Calculated properties

* Ga2MgSe2Te2 (C2): DFT (PBEsol) isotropic shear modulus μ (Hill approximation) 17.21 GPa, aggregate Young's modulus Y (VRH) 43.96 GPa, maximum phonon frequency at Γ (simulation cell) 266.2 cm⁻¹, ΔE_mix vs. I-4 MgGa2Te4 and I-4 MgGa2Se4 9.485 meV per atom, Hill-averaged Poisson ratio 0.277, longitudinal sound velocity vl (polycrystalline) 3.392 km/s
* CdHg4Se3Te2 (Imm2): SOGGA isotropic shear modulus μ (Hill approximation) 13.58 GPa, aggregate Young's modulus Y (VRH) 37.27 GPa, Hill-averaged Poisson ratio 0.372, longitudinal sound velocity vl (polycrystalline) 2.961 km/s, vt (polycrystal) 1.335 km/s, ΘD (elastic) 143.2 K
* BaAu2SiTe4 (I222): MACE-MPA-0 (machine-learned potential) isotropic shear modulus μ (Hill approximation) 7.56 GPa, aggregate Young's modulus Y (VRH) 20.43 GPa, Hill-averaged Poisson ratio 0.351, longitudinal sound velocity vl (polycrystalline) 2.261 km/s, vt (polycrystal) 1.083 km/s, ΘD (elastic) 111.4 K
* Ba4SeS2Te (Pmmm): MACE-MPA-0 (machine-learned potential) isotropic shear modulus μ (Hill approximation) 23.18 GPa, aggregate Young's modulus Y (VRH) 58.18 GPa, maximum phonon frequency at Γ (simulation cell) 186.6 cm⁻¹, ΔE_mix vs. Pmmm Ba4Se3Te and Pmmm Ba4S3Te 16.86 meV per atom, Hill-averaged Poisson ratio 0.255, longitudinal sound velocity vl (polycrystalline) 3.928 km/s